At the r²SCAN level, Li2Si2O5 (Aem2) shows a density of 2.40 g/cm³, an energy above competing phases of -2 meV/atom and a cohesive energy of 5.80 eV/atom. When Li2Si2O5 (phase not stated) is measured, the density is 2.45 g/cm³ (single crystal).

According to r²SCAN, Ge$_{2}$SiSn (I$\bar{4}$2d, #122) has a density of 4.92 g/cm³, an energy above competing phases of 38 meV/atom and a cohesive energy of 3.88 eV/atom.

At the r²SCAN level, Ca$_{5}$Mg (P$\bar{6}$2m, #189) shows a density of 1.59 g/cm³.

According to PBE, CdCr$_{2}$Te$_{4}$ (Fd$\bar{3}$m, #227) has a density of 6.03 g/cm³, an energy above competing phases of 10 meV/atom, a cohesive energy of 2.93 eV/atom and a states at Fermi level of 0.05 per eV per atom.

According to r²SCAN, actinium trihydride (P6$_{3}$/m, #176) has a density of 5.26 g/cm³, an energy above competing phases of 111 meV/atom and a cohesive energy of 3.20 eV/atom.

According to r²SCAN, K2ZnP2 (Cmc21) has a density of 2.71 g/cm³, an energy above competing phases of 58 meV/atom and a cohesive energy of 2.51 eV/atom.

At the r²SCAN level, RhIrZn2 (R-3m) shows a density of 12.88 g/cm³, a cohesive energy of 4.14 eV/atom and a states at Fermi level of 0.39 per eV per atom.

According to r²SCAN, sodium cyanate (Pnma, #62) has a density of 1.97 g/cm³ and a cohesive energy of 5.13 eV/atom.

At the PBE level, NiRhAl4 (R-3m) shows a density of 4.64 g/cm³, an energy above competing phases of 128 meV/atom, a cohesive energy of 4.59 eV/atom and a states at Fermi level of 0.47 per eV per atom.

At the r²SCAN+U level, MnO$_{3}$Tc (R32, #155) shows a density of 5.88 g/cm³.

According to r²SCAN+rVV10, BeCa$_{2}$P$_{2}$ (Ibam, #72) has a density of 2.52 g/cm³, an energy above competing phases of -52 meV/atom and a cohesive energy of 4.24 eV/atom.

At the r²SCAN+rVV10 level, niobium oxytrifluoride (I4, #79) shows a density of 4.11 g/cm³, an energy above competing phases of 32 meV/atom and a cohesive energy of 5.71 eV/atom.

At the r²SCAN level, Lu2CS (R-3m) shows a density of 9.44 g/cm³, an energy above competing phases of -268 meV/atom, a cohesive energy of 6.36 eV/atom and a states at Fermi level of 0.024 per eV per atom.

At the r²SCAN+rVV10 level, B2 HgLa shows a density of 9.73 g/cm³, an energy above competing phases of -36 meV/atom, a cohesive energy of 3.08 eV/atom and a states at Fermi level of 1.02 per eV per atom.

At the r²SCAN+rVV10 level, As$_{2}$KPt$_{2}$ (C2/m, #12) shows a density of 8.51 g/cm³, an energy above competing phases of 91 meV/atom, a cohesive energy of 4.32 eV/atom and a states at Fermi level of 0.33 per eV per atom.

At the r²SCAN level, MgAgSb (C2/m) shows a density of 6.19 g/cm³, an energy above competing phases of 93 meV/atom, a cohesive energy of 2.57 eV/atom and a states at Fermi level of 0.39 per eV per atom.

According to r²SCAN, Ba$_{2}$GeO$_{6}$Sn (Fm$\bar{3}$m, #225) has a density of 7.20 g/cm³, an energy above competing phases of 84 meV/atom and a cohesive energy of 5.22 eV/atom.

At the r²SCAN level, LiPdGaF6 (P-31c) shows a density of 4.83 g/cm³, an energy above competing phases of -7 meV/atom and a cohesive energy of 4.02 eV/atom.

At the r²SCAN level, AgF$_{6}$IrPb (P312, #149) shows a density of 7.07 g/cm³, an energy above competing phases of 59 meV/atom and a cohesive energy of 3.79 eV/atom.

According to r²SCAN, cadmium bromide (Pnnm, #58) has a density of 5.12 g/cm³, an energy above competing phases of 47 meV/atom and a cohesive energy of 2.26 eV/atom. As measured, CdBr2 (R-3m) has a cohesive energy of 2.27 eV per atom. As measured, CdBr2 (hexagonal) has a density of 5.19 g/cm³ (298 K).

At the PBEsol level, Ga$_{2}$LaO$_{6}$Y (I$\bar{4}$2m, #121) shows a density of 6.836 g/cm³, a mean distance to the nearest neighbour of 2.043 Å, a lattice constant a of 5.389 Å, a lattice constant c of 7.749 Å, a mean distance from La to its 8 nearest neighbours of 2.589 Å and a mean distance from Y to its 8 nearest neighbours of 2.501 Å.

According to r²SCAN, GaGe$_{3}$Ir$_{2}$ (P$\bar{4}$m2, #115) has a density of 10.83 g/cm³, a cohesive energy of 5.04 eV/atom and a states at Fermi level of 0.49 per eV per atom.

At the r²SCAN level, lithium thiophosphate (R3m, #160) shows a density of 2.02 g/cm³, an energy above competing phases of 67 meV/atom and a cohesive energy of 3.50 eV/atom.

According to r²SCAN, Li4CaEuPb2 (P4/mmm) has a density of 5.97 g/cm³, an energy above competing phases of 3 meV/atom, a cohesive energy of 2.54 eV/atom and a states at Fermi level of 0.06 per eV per atom.